DFT results

Crystal  Space group  Method  Result
ZrTiMo  P3m1, #156  HSE06  volume of the conventional unit cell 53.95 Å³; number of formula units Z 1
Sc₂TeS  P6₃/mmc, #194  WC  volume of the conventional unit cell 161.9 Å³; number of formula units Z 2
In₅GaAs₃P₃  P3m1, #156  PBEsol  volume of the conventional unit cell (Z = 1) 310.7 Å³
delafossite AuAlO₂  R3̄m, #166  PBEsol  volume of the conventional unit cell (hexagonal axes, Z = 3) 132.8 Å³